Computed values

crystal  symmetry  theory  result
Ba<sub>2</sub>ZrSnO<sub>6</sub>  Fm-3m  r2SCAN  volume of the conventional unit cell 578.3 Å³; number of atoms in the cell 40; volume per atom 14.46 Å³
CrSBr  Pmmn  rev-vdW-DF2  volume of the conventional unit cell (6 atoms) 132.3 Å³
BaAu<sub>2</sub>In  Pnma  r2SCAN  volume of the conventional unit cell (16 atoms) 429.9 Å³
Zr<sub>3</sub>CuAl<sub>3</sub>Ge<sub>2</sub>  P-62m  PET-MAD-S 1.6 (machine-learned potential)  volume of the conventional unit cell 153.9 Å³; number of formula units Z 1; volume per atom 17.10 Å³
U<sub>2</sub>Re<sub>3</sub>Si<sub>5</sub>  P4/mnc  r2SCAN  volume of the conventional unit cell 660.8 Å³; number of formula units Z 4; volume per atom 16.52 Å³
VPtS2Se2  C2/m  PBE+D3(BJ)  volume of the conventional unit cell 225.4 Å³; number of formula units Z 2
ordered Mo<sub>0.5</sub>W<sub>0.5</sub>Si<sub>2</sub>  P4/nmm  r2SCAN  volume of the conventional unit cell 160.9 Å³; number of atoms in the cell 12
BiGaO<sub>3</sub>  R-3c  PBE+D3  volume of the conventional unit cell (hexagonal axes) 362.3 Å³; number of atoms in the cell 30
La<sub>3</sub>AlO  Pm-3m  r2SCAN  volume of the conventional unit cell 127.8 Å³; number of atoms in the cell 5
ZrSiGe2S8  Immm  PBE  volume of the conventional unit cell (24 atoms) 492.1 Å³; volume per atom 20.50 Å³
Nb<sub>5</sub>Mo<sub>3</sub>C<sub>4</sub>  Cm  PET-MAD-S 1.6 (machine-learned potential)  volume of the conventional unit cell 323.7 Å³; number of formula units Z 2
La4PAsSb2  P2/m  HISS+SOC  volume of the conventional unit cell (8 atoms) 253.2 Å³
Be<sub>3</sub>P<sub>2</sub>  P-42<sub>1</sub>m  SCAN  volume of the conventional unit cell (10 atoms) 126.6 Å³
Fe<sub>6</sub>CoAl  R-3m  r2SCAN  volume of the conventional unit cell (hexagonal axes, 24 atoms) 282.5 Å³
SrF<sub>2</sub>  P4/nmm  PBEsol  volume of the conventional unit cell 88.94 Å³; number of formula units Z 2
Pt<sub>2</sub>CuIn  Fm-3m  HSE06  volume of the conventional unit cell 249.1 Å³; number of formula units Z 4
HfPd<sub>3</sub>  Pm-3m  HSEsol  volume of the conventional unit cell (4 atoms) 61.40 Å³; volume per atom 15.35 Å³
Y<sub>2</sub>Ge<sub>2</sub>O<sub>7</sub>  C2/m  PBEsol  volume of the conventional unit cell (Z = 2) 307.8 Å³
NbP<sub>2</sub>  C2/m  vdW-DF  volume of the conventional unit cell 202.6 Å³; number of atoms in the cell 12
InB<sub>3</sub>N<sub>3</sub>As  R3m  HSE06  volume of the conventional unit cell (hexagonal axes, 24 atoms) 241.2 Å³; volume per atom 10.05 Å³
CaCoGe<sub>2</sub>  Immm  PBE  volume of the conventional unit cell (Z = 8) 585.0 Å³
ordered In<sub>0.25</sub>Al<sub>0.75</sub>As<sub>0.25</sub>Sb<sub>0.75</sub>  Amm2  PET-MAD-S 1.6 (machine-learned potential)  volume of the conventional unit cell (16 atoms) 466.3 Å³
CaLaAg<sub>4</sub>Ge<sub>4</sub>  C2/m  PBE  volume of the conventional unit cell (20 atoms) 423.4 Å³
FePtInO<sub>5</sub>  Cm  r2SCAN+U  volume of the conventional unit cell (Z = 16) 1434 Å³